formula  space group  case  theory  static permittivity entered in the AMSET transport calculation  effective POP energy [meV]
Ga$_{2}$GeMgSb$_{4}$  I-42m  temperature: 600, bands: hse06, carriers: electrons, doping: 19  phonons at Γ and the response to a field (r²SCAN+rVV10)  15.9  27